{"compound": "Sc2GaAl3P6", "space_group": "P31m", "method": "PET-OMat-S+D3(BJ) (machine-learned potential)", "unit cell volume [Å³]": 263.1, "number of formula units Z": 1}
{"compound": "Mg2Sn2AsP3", "space_group": "C2", "method": "HSE06", "unit cell volume [Å³]": 409.3, "number of formula units Z": 2}
{"compound": "Ti3ZrRu4", "space_group": "Pmmm", "method": "r2SCAN", "unit cell volume (8 atoms) [Å³]": 121.3}
{"compound": "TaRu5", "space_group": "P-62m", "method": "MACE-MPA-0 (machine-learned potential)", "unit cell volume [Å³]": 87.62, "number of atoms in the cell": 6}
{"compound": "Ta2WAl", "space_group": "P4/mmm", "method": "HSEsol", "unit cell volume [Å³]": 65.85, "number of atoms in the cell": 4, "volume per atom [Å³]": 16.46}
{"compound": "Ag2CdSiSeS3", "space_group": "Cm", "method": "r2SCAN", "unit cell volume [Å³]": 368.6, "number of atoms in the cell": 16}
{"compound": "In2AlN3", "space_group": "Cmc21", "method": "r2SCAN", "unit cell volume (Z = 4) [Å³]": 326.2}
{"compound": "RuAl3", "space_group": "P63/mmc", "method": "OFR2", "unit cell volume (Z = 2) [Å³]": 121.1}
{"compound": "CaZn25OS25", "space_group": "R3", "method": "r2SCAN", "unit cell volume (hexagonal axes) [Å³]": 3045, "number of atoms in the cell": 156, "volume per atom [Å³]": 19.52}
{"compound": "Cu2GaBS4", "space_group": "I-42m", "method": "PBEsol", "unit cell volume [Å³]": 254.5, "number of atoms in the cell": 16}
{"compound": "Sr2Ga2O5", "space_group": "C2/m", "method": "r2SCAN", "unit cell volume [Å³]": 243.0, "number of formula units Z": 2}
{"compound": "Hf2InAlC", "space_group": "P4/mmm", "method": "rMS-RPBEl", "unit cell volume (Z = 1) [Å³]": 84.48}
{"compound": "Zr4InCdC2", "space_group": "P-6m2", "method": "PBEsol", "unit cell volume (8 atoms) [Å³]": 143.2}
{"compound": "Mg3O2Se", "space_group": "P-3m1", "method": "SevenNet-0 (machine-learned potential)", "unit cell volume [Å³]": 78.18, "number of formula units Z": 1}
{"compound": "Be19B2C9", "space_group": "P63mc", "method": "PBEsol", "unit cell volume (60 atoms) [Å³]": 403.8}
{"compound": "InGaAl2N4", "space_group": "P-42m", "method": "optB86b-vdW", "unit cell volume [Å³]": 95.79, "number of atoms in the cell": 8}